Computed values

When rhombohedral K3CrO6H6 (R-3c) is calculated with r²SCAN+U, the AFM ordering temperature (TN) is 1.5 K, the mean-field critical temperature is 4.5 K, the Curie–Weiss temperature is -4.3 K, the magnon bandwidth is 0.79 meV, the maximum magnon velocity is 0.63 km/s and the magnon velocity (minimum) is 0.12 km/s.